- PtCuZn in P3m1: r²SCAN density of states at the Fermi energy 0.24 per eV per atom
- CuV3O8 in C2/m, -0.5% biaxial strain in the (010) plane: r²SCAN (remark: doubtful) E_strained − E_unstrained 12.50 meV atom⁻¹
- monoclinic In5Cl2Br3 in C2/m, No. 12: BEEF-vdW formation energy from the elements -0.94 eV/atom
- cerussite (lead carbonate): revPBE formation energy from the elements -1.29 eV/atom [observed: formation enthalpy = -699.2 kJ/mol (cerussite, 298.15 K)]
- triclinic RbCN4HO in P-1, No. 2, substitutional P impurity at the C site (PC), 1/6 substitution: HSE (remark: doubtful) calculated max. energy gap near E_F 2.201 eV
- Pnma LaYO3(001) on F-43m ScNiSb(110): r²SCAN+rVV10 with HSE06 band edges valence band step from the substrate to the film -3.04 eV, conduction band step from the substrate to the film 2.95 eV
- orthorhombic Hf3SiO in Cmcm, No. 63, at 3 GPa: GGA-PBEsol DOS near E_F (about ±0.2 eV) 0.306 states/eV per atom
- ScAgGa in P-6m2: rSCAN mean atomic volume 18.4 Å³ per atom